Computed values

Q: What does r2SCANh give for Ta₇LaO₁₉ in P6̄c2?
A: The volume of the conventional unit cell (Z = 2) is 671.8 Å³.

Task: estimate the r2SCAN result for SnPdMgLi in F4̄3m.
Answer: volume of the conventional unit cell (16 atoms) 269.6 Å³

Task: estimate the PBEsol result for La6Ru6ZnCd2 in Immm.
Answer: volume of the conventional unit cell 651.9 Å³ and number of atoms in the cell 30

Task: estimate the r2SCAN result for Pb2Sb2O7 in Fd-3m.
Answer: volume of the conventional unit cell (Z = 8) 1230 Å³

Q: What does WC give for TaTiO₄ in Cmmm?
A: The volume of the conventional unit cell is 132.9 Å³ and the number of atoms in the cell is 12.

Q: What does revPBE give for Ag₂Ni in I4/mmm?
A: The volume of the conventional unit cell is 94.80 Å³ and the number of formula units Z is 2.

Q: What does r2SCAN+rVV10 give for PtBa₄ in Cmce?
A: The volume of the conventional unit cell (20 atoms) is 1051 Å³ and the volume per atom is 52.54 Å³.

Task: estimate the r2SCAN result for Cu2CoPtAl4 in Cmmm.
Answer: volume of the conventional unit cell 207.1 Å³, number of formula units Z 2 and volume per atom 12.94 Å³

Task: estimate the r2SCAN result for La2TiVO6 in P21/c.
Answer: volume of the conventional unit cell (Z = 2) 244.6 Å³

Task: estimate the r2SCAN result for Cu₂Ca₂Te₃ in P3̄m1.
Answer: volume of the conventional unit cell 187.2 Å³ and number of atoms in the cell 7

Q: What does r2SCAN give for SnO₄Se in Ima2?
A: The volume of the conventional unit cell is 348.5 Å³ and the number of atoms in the cell is 24.

Q: What does SevenNet-0 (machine-learned potential) give for La2SnO5 in Pbam?
A: The volume of the conventional unit cell is 221.5 Å³ and the number of formula units Z is 2.

Q: What does r2SCAN+U give for CrMnLiF₆ in P4₂nm?
A: The volume of the conventional unit cell (18 atoms) is 206.3 Å³.

Q: What does SevenNet-l3i5 (machine-learned potential) give for Al₄Pt₉Pd₃ in Amm2?
A: The volume of the conventional unit cell is 482.2 Å³, the number of atoms in the cell is 32 and the volume per atom is 15.07 Å³.

Task: estimate the LDA result for Sc3MgC in Pm-3m.
Answer: volume of the conventional unit cell 92.35 Å³, number of formula units Z 1 and volume per atom 18.47 Å³

Q: What does r2SCAN give for GdY2In3O9 in P63cm?
A: The volume of the conventional unit cell (Z = 2) is 424.2 Å³ and the volume per atom is 14.14 Å³.